Ca$_{3}$Si$_{9}$B$_{36}$C (R3m, #160), T/K = 600
functional: r2SCAN meta-GGA
lattice thermal conductivity within one 100 nm grain (a): 7.1 W/(m K)
lattice thermal conductivity within one 100 nm grain (b): 7.1 W/(m K)
lattice thermal conductivity within one 100 nm grain (c): 6.6 W/(m K)